{"compound": "iron thiochromite (FeCr2S4)", "space_group": "C2/m, no. 12", "system": "-2.4% biaxial strain in the (001) plane", "method": "PBEsol+DMFT", "electronic specific-heat coefficient γ [mJ/(mol K²)]": 16.667}
{"compound": "V2CS2", "space_group": "P-3m1", "system": "sheet, 1 layer", "method": "PBEsol+DMFT", "electronic specific-heat coefficient γ [mJ/(mol K²)]": 4.280}